Computed values

r²SCAN+U predicts that SrV2(P2)(PO4)2 [No. 12] has a net magnetic moment μ of 0.00 Bohr magnetons per atom. r²SCAN gives Rb2PtH4 [No. 139] a pressure coefficient of the mean refractive index of 26.22 10⁻³ per GPa, a maximum stress-optic constant C of 10.97 per TPa and a maximum acousto-optic figure of merit M2 for longitudinal waves of 16.1 10⁻¹⁵ s³/kg.